compound; symmetry; functional; result
Ti₄Si₂CN; P3̄m1; PBEsol+DMFT; electronic heat capacity coefficient γ 8.192 mJ/(mol K²)
La₅Mg₂; C2/m; r²SCAN; "energy above hull 19 meV/atom; cohesive energy 3.36 eV/atom; states at Fermi level 0.96 per eV per atom; unenhanced Sommerfeld coefficient 15.89 mJ/(mol K²); density 5.08 g/cm³"
BaSiS₃; C2/m; PBEsol; "lowest optical phonon at the zone centre (negative if imaginary) 56.41 cm⁻¹; mean electronic relative permittivity 5.315; mean linear thermal expansion coefficient at 300 K 20.74 10⁻⁶/K; mean Grüneisen parameter at 300 K 1.342; heat capacity at constant pressure at 300 K 111.75 J/(mol K); entropy at 298.15 K 162.35 J/(mol K)"
Zr₂Co₆B; Fm3̄m; PBEsol+DMFT; electronic heat capacity coefficient γ 35.028 mJ/(mol K²)
AcPdPt₂Ga₂; P3̄m1; r²SCAN; "energy above hull 0.0 meV/atom; cohesive energy 5.10 eV/atom; states at Fermi level 0.35 per eV per atom; unenhanced Sommerfeld coefficient 4.98 mJ/(mol K²); density 12.2 g/cm³; formation energy with spin-orbit coupling -0.974 eV/atom"
Hf₂FeSi; Cmcm; r²SCAN; "energy above hull 127 meV/atom; cohesive energy 6.02 eV/atom; states at Fermi level 0.45 per eV per atom; unenhanced Sommerfeld coefficient 4.28 mJ/(mol K²); density 11.15 g/cm³; formation energy with spin-orbit coupling -0.515 eV/atom"
Ba₄SrCa₄; I4/mmm; r²SCAN; "energy above hull 45 meV/atom; cohesive energy 2.00 eV/atom; states at Fermi level 1.04 per eV per atom; unenhanced Sommerfeld coefficient 22.14 mJ/(mol K²); density 2.67 g/cm³"
Ba₂Pd₃CuGa₄; P4̄m2; r²SCAN; "energy above hull 59 meV/atom; cohesive energy 3.74 eV/atom; states at Fermi level 0.50 per eV per atom; unenhanced Sommerfeld coefficient 11.7 mJ/(mol K²); density 7.36 g/cm³"
AgZnPS₄; Pna2₁; r²SCAN; "isochoric heat capacity (50 K) 46.2 J/(mol K); isochoric heat capacity (100 K) 88.9 J/(mol K); isochoric heat capacity (200 K) 133.7 J/(mol K); isochoric heat capacity (298 K) 152.6 J/(mol K); isochoric heat capacity (600 K) 168.0 J/(mol K); isochoric heat capacity (1000 K) 172.2 J/(mol K)"
ZrNb₂N; P4/nmm; r²SCAN, harmonic; "ratio of the lowest phonon gap's upper edge to its lower (1 if there is no gap) by r2SCAN 1.78; zero-point energy by r2SCAN 46.0 meV per atom; vibrational entropy at 298 K by r2SCAN 104.4 J/(mol K)"
Sr₃Ag₄Sn₇; C2/m; r²SCAN; "energy above hull 35 meV/atom; cohesive energy 3.20 eV/atom; states at Fermi level 0.35 per eV per atom; unenhanced Sommerfeld coefficient 11.6 mJ/(mol K²); density 6.91 g/cm³; formation energy with spin-orbit coupling -0.366 eV/atom"
bismuth orthoborate (BiBO₃); P2₁/c; r²SCAN, harmonic, at constant volume; harmonic heat capacity at 298 K by r2SCAN 84.0 J/(mol K)